Calculated properties

Within PET-MAD, on structures that it relaxed and DFT didn't, the (110) surface of tetragonal Cs₂NiO₂ in I4/mmm, tetragonal (remark: on (110), C next to Ni, H to Ni and O) is found to have a MLIP activation barrier E_a for CH₄ dissociation from the gas phase at MLIP-optimized geometries of 1.734 eV, a ΔE‡(CH₄* dissociation, MLIP//MLIP) of 1.98 eV and a MLIP transition-state energy for CH₄ dissociation on MLIP-relaxed structures of 1.73 eV.